* ZB InP, (Be_In + Zn_In) complex: DFT-HSE06 (remark: the host may rearrange around Be_In–Zn_In(0)) binding energy (positive if they attract) (Fermi level at the valence band's top) 0.46 eV, binding energy (positive if they attract) (between neutral defects) 0.46 eV
* ordered Hf0.5Zr0.5O2 (space group #7), (Ga_Hf + Mg_Hf) complex, ordered alloy structure: DFT-HSE06 (remark: the host may rearrange around Ga_Hf–Mg_Hf(0); the host may rearrange around Mg_Hf(0)) binding energy (positive if they attract) (between neutral defects) 1.07 eV